First-principles data

1. triclinic GaIn6Sn (P-1, triclinic): r2SCAN volume of the unit cell 207.3 Å³, number of atoms in the cell 8
2. NaMnSb (P4/nmm): PET-OMat-S (machine-learned potential) (remark: not the ground state) conventional cell volume (6 atoms) 153.8 Å³, volume per atom 25.64 Å³
3. layered perovskite Sr2MoO4 (I4/mmm): HSE06 conventional cell volume (Z = 2) 193.8 Å³
4. Ga2Ge2O7 (C2/c): r2SCAN+rVV10 cell volume V 521.8 Å³, number of atoms in the cell 44
5. GeSi5N8 (F-43m): PBEsol unit cell volume 477.8 Å³, number of formula units Z 4, volume per atom 8.533 Å³
6. Pb3Bi(PO4)3 (Cc): BEEF-vdW cell volume V (76 atoms) 1196 Å³, volume per atom 15.74 Å³
7. rhombohedral B6Ni12Sr (R-3m, rhombohedral): r2SCAN cell volume V (hexagonal axes) 578.0 Å³, number of atoms in the cell 57
8. AgZnAlSe3 (P1): PBEsol volume of the conventional unit cell 141.1 Å³, number of formula units Z 1
9. Tl2CuAuSe4 (I-4): r2SCAN+rVV10 volume of the conventional unit cell 428.5 Å³, number of atoms in the cell 16
10. monoclinic Au3Sb2 (C2/c, monoclinic): r2SCAN cell volume 480.0 Å³, number of atoms in the cell 20
11. tetragonal AuLuPd2 (P4/mmm, tetragonal): PBEsol unit cell volume 67.08 Å³, number of atoms in the cell 4
12. monoclinic Sc4SnTe4 (C2/m, monoclinic): r2SCAN+rVV10 unit cell volume (Z = 2) 500.6 Å³
13. orthorhombic Ag2AsF5O (Imm2, orthorhombic): r2SCAN+rVV10 cell volume (18 atoms) 298.3 Å³
14. Pd5Al (C2/m): r2SCAN cell volume (12 atoms) 175.6 Å³
15. tetragonal CuMo5 (P4/mmm, tetragonal): LDA cell volume 87.02 Å³, number of formula units Z 1, volume per atom 14.50 Å³
16. orthorhombic F6Li2Si (P21212, orthorhombic): PBE cell volume V 186.3 Å³, number of atoms in the cell 18, volume per atom 10.35 Å³
17. orthorhombic CoNi2Pt3Si3 (Imm2, orthorhombic): PBEsol cell volume 237.0 Å³, number of formula units Z 2
18. K2FeTiO4 (Pca21): r2SCAN+U unit-cell volume 1027 Å³, number of formula units Z 8
19. cubic FeRuSi2 (Fm-3m, cubic): r2SCAN cell volume V (16 atoms) 182.2 Å³
20. cubic AlIr2Zn (Fm-3m, cubic): OFR2 cell volume (Z = 4) 214.1 Å³, volume per atom 13.38 Å³
21. monoclinic Al2GaIn3Se6 (Cm, monoclinic): PBE+D3(BJ) unit cell volume 571.1 Å³, number of atoms in the cell 24
22. monoclinic Ag2GeS3 (Cc, monoclinic): HSE06 volume of the unit cell 542.1 Å³, number of atoms in the cell 24
23. trigonal In2Ni3 (P-3m1, trigonal): PET-OMat-S (machine-learned potential) unit-cell volume (Z = 1) 79.79 Å³
24. 3R-MoSe2 (R3m): rev-vdW-DF2 unit cell volume (hexagonal axes) 184.3 Å³, number of formula units Z 3